Calculated properties

At the r2SCAN level, AlTi₃N₂ MAX phase shows a cell volume (Z = 2) of 142.2 Å³.
At the PBE level, B82 Ni₂In shows a cell volume (6 atoms) of 84.69 Å³.
At the N12 level, La2Cu2Ga [P4/mbm] shows a cell volume (10 atoms) of 224.3 Å³.
According to r2SCAN, W4Rh [I4/m] has a cell volume of 156.0 Å³, a number of formula units Z of 2 and a volume per atom of 15.60 Å³.
At the optB88-vdW level, ordered Zr₀.₅Hf₀.₅Ru [No. 123] shows a cell volume (4 atoms) of 68.57 Å³ and a volume per atom of 17.14 Å³.
At the LDA level, Ga₂PSb [No. 8] shows a cell volume of 378.2 Å³ and a number of formula units Z of 4.
At the PET-OMAD-S (machine-learned potential) level, Ag₃PdAl₃ [No. 107] shows a cell volume of 218.7 Å³, a number of formula units Z of 2 and a volume per atom of 15.62 Å³.
At the SevenNet-l3i5 (machine-learned potential) level, MoPd₂ [No. 139] shows a cell volume of 92.36 Å³ and a number of formula units Z of 2.
According to HSE06, SnF₃ [No. 225] has a cell volume of 666.6 Å³, a number of formula units Z of 8 and a volume per atom of 20.83 Å³.
At the r2SCAN level, CsRh₅S₈ [No. 12] shows a cell volume of 535.9 Å³, a number of formula units Z of 2 and a volume per atom of 19.14 Å³.
According to BEEF-vdW, WV2Ru5 [Fmm2] has a cell volume (32 atoms) of 454.2 Å³ and a volume per atom of 14.19 Å³.
According to PBEsol, Pb₂HfSnO₆ [No. 123] has a cell volume (10 atoms) of 137.1 Å³ and a volume per atom of 13.71 Å³.